DFT results

| Formula | Space group | Method | Result |
|---|---|---|---|
| Pt2CuZn | P4/mmm | AM05 | cell volume (Z = 1) 53.94 Å³ |
| PbTeI2 | P21/m | r²SCAN+rVV10 | cell volume 377.7 Å³; number of atoms in the cell 8; volume per atom 47.21 Å³ |
| NiRu | R-3m | DFT (PBEsol) | cell volume (hexagonal axes) 72.20 Å³; number of formula units Z 3; volume per atom 12.03 Å³ |
| Mg2Pd5Ag2Au3 | C2/m | SevenNet-l3i5 (machine-learned potential) | cell volume 400.7 Å³; number of atoms in the cell 24 |
| YNpBr6 | C2 | r²SCAN+rVV10 | cell volume 574.2 Å³; number of atoms in the cell 16 |
| defect chalcopyrite HgGa2Se4 | I-4 | RPBE | cell volume 401.7 Å³; number of formula units Z 2 |
| auricupride (Cu3Au) | - | BEEF-vdW | cell volume 55.88 Å³; number of atoms in the cell 4; volume per atom 13.97 Å³ |
| Co3Fe3Cu2 | Cmmm | PET-OMat-S (machine-learned potential) | cell volume 182.6 Å³; number of atoms in the cell 16 |